Computed values

formula	space group	method	result
BiPt9Y2	P4/mmm	DFT (r2SCAN)	avg. Bader vol. (Y) 12.1 Å^3; avg. Bader vol. (Pt) 18.6 Å^3; avg. Bader vol. (Bi) 16.6 Å^3
LaCaSrSbO6	P-1	DFT (r2SCAN)	avg. Bader vol. (Sr) 16.4 Å^3; avg. Bader vol. (Ca) 12.7 Å^3; avg. Bader vol. (La) 18.2 Å^3; avg. Bader vol. (Sb) 9.0 Å^3; avg. Bader vol. (O) 14.9 Å^3
AgCu3O4	P42/m	r2SCAN+U	avg. Bader vol. (Ag) 14.6 Å^3; avg. Bader vol. (Cu) 9.9 Å^3; avg. Bader vol. (O) 10.7 Å^3
AlIr4Sr2Ge3	P-4m2	DFT (r2SCAN)	avg. Bader vol. (Sr) 16.8 Å^3; avg. Bader vol. (Ir) 25.0 Å^3; avg. Bader vol. (Al) 6.9 Å^3; avg. Bader vol. (Ge) 15.6 Å^3